Simulation summary

Crystal & Space group & System & Theory & Remark & Result \\
\hline
ZnCdTl$_{2}$F$_{6}$ & No. 123 & +2.4% biaxial strain in the (001) plane, other dimensions held & r2SCAN meta-GGA & without LO-TO splitting & top zone-centre optical mode 454 cm⁻¹ \\
Sc$_{3}$Si$_{5}$ in contact with ZnO(0001) & - & - & r²SCAN with HSE06 band edges & this method failed its lab check & Schottky barrier to the conduction band -1.22 eV; Schottky barrier to the valence band 3.71 eV \\
CaC2N2Se2 & C2/c & - & r2SCAN meta-GGA & - & mean atomic volume 18.9 Å³/atom \\
zircon (ZrSiO$_{4}$) & - & Si vacancy & HSE06 hybrid DFT & v_Si(0) can rearrange into a lower defect; the host may rearrange around v_Si(0); v_Si can rearrange into a lower defect & net spin magnetic moment m$_{s}$ at defect charge 0 2 μB \\
La$_{2}$SiO$_{4}$Te & No. 57 & at 300 K & r2SCAN meta-GGA & - & a-axis κ$_{ph}$ within one 100 nm crystallite 2.1 W/m·K; κ$_{L}$ along b in a single 100 nm grain 2.3 W/m·K; κ$_{L}$ ∥ c (within one 100 nm grain) 1.7 W/m·K \\
Mg4Au3As & R-3m & - & r2SCAN meta-GGA & - & real part of the dielectric function at 633 nm -18; imaginary permittivity ε″ at 633 nm 14 \\
MoZnCu$_{2}$La$_{4}$O$_{12}$ & No. 12 & - & r²SCAN+U & - & ΔE$_{f}$ -2.68 eV/atom \\
Na2PuCl5 & Cmcm & - & r²SCAN+U & - & net spin moment 0.62 μB/atom \\
CoLaGe$_{2}$ & No. 63 & - & r2SCAN meta-GGA & - & mean atomic volume 19.4 Å³/atom \\
Sr2SeS & P4/nmm & - & r²SCAN+rVV10 & - & band gap pressure coefficient -45.1 meV/GPa; theoretical derivative of the band gap with respect to ln V 2.26 eV; theoretical V(∂E$_{g}$^dir/∂V) 2.26 eV; bulk modulus of elasticity 50.1 GPa \\
HgCuSeBr & No. 51 & antisite Cu on the Hg sublattice, site 2f at 0.25 0.5 0.72, in equilibrium with the phases into which the crystal would decompose & r²SCAN+rVV10 with HSE06 band edges & - & formation energy (E$_{F}$ = E$_{g}$/2) 0.29 eV \\
zinc-blende aluminium arsenide & - & +2% biaxial strain in the (111) plane, other dimensions held & r2SCAN meta-GGA & - & strain energy 10.40 meV atom⁻¹; average of the two in-plane principal stresses (tension taken as positive) 3.486 GPa \\